Task: estimate the r2SCAN+U result for LaFe2Si2O8 [P1, no. 1].
Answer: magnetic moment 0.00 μB/formula unit

Task: estimate the DFT-r2SCAN result for GaNb7O12 [R3, no. 146].
Answer: magnetic moment 0.00 μB/formula unit

Q: What does DFT-PBEsol give for Mn2Fe5Pd3 [P2/m] (remark: doubtful; another spin order may be lower)?
A: The magnetic moment is 9.25 μB/formula unit.

Task: estimate the r2SCAN+rVV10 result for SnO2(N2O4) [Pca21, no. 29].
Answer: magnetic moment 0.00 μB/formula unit

Task: estimate the vdW-DF-cx result for TiAu2 [I4/mmm, no. 139].
Answer: magnetic moment 0.32 μB/formula unit

Task: estimate the r2SCAN+rVV10 result for CsTaO3 [Fd-3m].
Answer: magnetic moment 0.00 μB/formula unit

Q: What does DFT-r2SCAN give for Y2NpS3 [P-3m1]?
A: The magnetic moment is 0.00 μB/formula unit.

Q: What does r2SCAN+rVV10 give for Rb2HfS3 [Cmcm]?
A: The magnetic moment is 0.00 μB/formula unit.

Task: estimate the r2SCAN+rVV10 result for AuAlS2 [Fdd2].
Answer: magnetic moment 0.00 μB/formula unit

Task: estimate the r2SCAN+rVV10 result for CrPt5 [Cmmm, no. 65] (remark: other calculations of this phase find no net moment).
Answer: magnetic moment 3.30 μB/formula unit

Task: estimate the DFT-PBEsol result for TiPt2Se4Te2 [P-3m1, no. 164].
Answer: magnetic moment 0.00 μB/formula unit

Q: What does DFT-r2SCAN give for Ti2Zn2In [I4/mmm, no. 139]?
A: The magnetic moment is 0.00 μB/formula unit.

Q: What does vdW-DF2 give for Mn3Rh2Pt [P-3m1] (remark: other calculations of this phase find no net moment)?
A: The magnetic moment is 13.06 μB/formula unit.

Task: estimate the DFT-PBEsol result for MnAg [R-3m] (remark: not the ground state).
Answer: magnetic moment 3.75 μB/formula unit

Task: estimate the DFT-r2SCAN result for Na2NpF6 [Immm, no. 71] (remark: the magnetic order is undecided).
Answer: magnetic moment 3.00 μB/formula unit

Q: What does DFT-r2SCAN give for Ca2Ga(CN2)2N [P21/m, no. 11]?
A: The magnetic moment is 0.00 μB/formula unit.